Simulation summary

* Ga2O3 [C2/m], Ta migration by the interstitial mechanism, β-phase, charge +3: r²SCAN (remark: In r2SCAN a form with the displaced host atom further from the guest, or the host further rearranged, lies up to 0.5 eV below the lowest compact form) migration barrier (along [0 0 1]) 1.30 eV, upper bound on the migration barrier (within the (1 0 0) plane) 2.01 eV
* Bi2 Te5 [C2/m, no. 12]: rVV10 theoretical band gap 0.0 eV
* zinc-blende SiGe [F-43m], P on Si's site next to interstitial H, an ordered alloy: HSE06 (remark: P_Si–H_i(+2) can rearrange into a lower defect) metastable transition level above valence band (+2/+1) 0.21 eV, metastable transition level below conduction band (+2/+1) 0.88 eV
* a-Si32.9B5.2Al2O26.3N33.5: r2SCAN+rVV10 (remark: a learned potential made the glass) density 2.714 g/cm³, Young's modulus 166.609 GPa, mean coordination of the cations 3.878, mean bond length 1.681 Å, formation energy -1.766 eV/atom
* Ga2 Pt1 Rh1 Ti2 [P-6m2, no. 187], under biaxial strain of +2.4% in the (0001) plane, other dimensions fixed: HSE06 (remark: without LO-TO splitting) top optical phonon 292 cm-1
* Cu3 Sn1 [P63/mmc, no. 194], (10-11) surface, top layer 2 Cu, then CuSn: r²SCAN tensile surface stress averaged over directions 1.4 N/m
* CoSn2 [I4/mcm]: PBEsol+DMFT theoretical band gap 0.0 eV
* Pt12 Sc1 Y3 [P4/mmm, no. 123]: r²SCAN mean Bader charge (Y) 1.80 e, mean Bader charge (Sc) 1.73 e, mean Bader charge (Pt) -0.59 e
* crystalline RhTa deposited on HfO2, interfacial oxygen 4.5 nm⁻²: r²SCAN (remark: a learned potential made the glass) work function of the parted electrode 5.478 eV, unrelaxed work of separation 3.513 J/m²
* F4 Li1 Na2 Rb1 [Cmcm, no. 63]: r2SCAN shifted to the HSE06 gap onset of direct absorption at 1 per μm 8.52 eV, theoretical onset above band gap 0.03 eV, onset of direct absorption at 10 per μm 9.12 eV, direct absorption at 589 nm 0.00 per μm, efficiency of an ideal solar cell 0.5 μm thick by direct absorption 0.0 %
* Mg2 Ni1 O8 Ta2 [C2/c, no. 15], (110) surface, top layer O, then O, from the bulk band edges: r2SCAN+U surface electron affinity 3.3 eV
* C14H14CuN4O6 [P-1]: r2SCAN+rVV10 mean electron mass 10.00 m_e